| Compound | Symmetry | System | Theory | Remark | Result |
|---|---|---|---|---|---|
| NiGdO₃ | R3̄c | - | HSE | doubtful: it includes the strain energy of another functional's geometry | formation energy -2.29 eV per atom |
| BaZnCO₃F₂ | P6₃/m | hydrogen interstitial defect (Hᵢ) | r²SCAN with HSE06 band edges | - | transition level above valence band (+1/-1) 4.71 eV; transition level below conduction band (+1/-1) 2.43 eV |
| W₁₉S₃₆ | R3 | - | HSE | - | calculated band gap 1.15 eV |
| RhIrMoW | Pmmm | - | r²SCAN | - | density of states within about 0.2 eV of the Fermi level 0.459 states/eV per atom; mean Fermi velocity 7.385 10⁵ m/s; Drude plasma energy (mean over directions) 7.118 eV; resistivity times mean free path, ρλ (mean over directions) 8.112 10⁻¹⁶ Ω m² |
| ZnY₆GeN₈ | P4̄2m | - | evGW0@PBEsol | - | calculated band gap 1.18 eV |
| Nb2RuIr3 | Cmmm | - | r²SCAN | - | elastic constant (C44) 97.0 GPa; elastic constant (C55) 205 GPa; elastic constant (C66) 220 GPa |
| As₂TeSe₂ | C2/m | - | r²SCAN+rVV10 | - | density 5.55 g/cm³; energy above competing phases 2 meV/atom; cohesive energy 2.90 eV/atom |
| NdBa₂SbO₆ | R3̄ | oxygen vacancy (V_O), under the most favorable growth conditions for the defect | r²SCAN with HSE06 band edges | further charges may be stable | formation energy with Fermi level in mid gap 1.56 eV |
| NbPt6Ga | P4/mmm | - | r²SCAN | - | product of λ and the phonons' mean square energy in r2SCAN 24 meV²; logarithmic mean energy of the phonons that couple 9.2 meV |
| Pt₅RhY₈ | I4̄ | - | r²SCAN | - | calculated band gap with spin-orbit coupling 0.00 eV |
| TbMnB4 | Pbam | - | r²SCAN | - | largest spin moment within a sphere without 4f moments 2.25 μB; best other order less best altermagnet -1.1 meV per magnetic atom |
| CrScF₅ | P2₁/c | - | HSE | - | sizes of the largest moments within atomic spheres (Cr) 3.08 μB |